First-principles data

| Crystal | Symmetry | Method | Remark | Result |
|---|---|---|---|---|
| La$_{2}$IrSn$_{8}$ | No. 123 | r²SCAN | - | states at the Fermi level 0.30 per eV per atom |
| CsGdMo$_{2}$O$_{8}$ | No. 13 | r2SCAN and HSE06 | - | highest polar longitudinal frequency 966 cm-1 |
| Cu$_{8}$Ge$_{3}$ | No. 12 | GGA-PBEsol | - | density 8.83 g/cm³; energy above competing phases 37 meV/atom; states at Fermi level 0.32 per eV per atom |
| KNaCa$_{2}$Cl$_{2}$Br$_{4}$ | No. 38 | r²SCAN | - | static dielectric constant 8 |
| Zr$_{4}$PdAg | No. 123 | GGA-PBEsol | - | formation energy -0.3 eV/atom |
| Cr$_{5}$Ga | No. 65 | r²SCAN | - | interband ε2 (0.5 eV) 14; interband ε2 (0.75 eV) 23; interband ε2 (1 eV) 29; interband ε2 (1.25 eV) 39; interband ε2 (1.5 eV) 32; interband ε2 (2 eV) 20 |
| germanium-arsenic-tellurium glass (32 at.% Ge, 24 at.% As and 44 at.% Te) | - | r2SCAN+rVV10 | a learned potential made the glass; this method failed its lab check; its conductivities tend to be low | Allen-Feldman thermal conductivity (100 K) 0.139 W/(m K); Allen-Feldman thermal conductivity (150 K) 0.145 W/(m K); Allen-Feldman thermal conductivity (200 K) 0.148 W/(m K); Allen-Feldman thermal conductivity (250 K) 0.149 W/(m K); Allen-Feldman thermal conductivity (400 K) 0.151 W/(m K); Allen-Feldman thermal conductivity (500 K) 0.151 W/(m K) |
| LiCu$_{2}$F$_{6}$ | No. 150 | PBEsol+D3(BJ) | - | magnetic moment 0.2 μB/atom |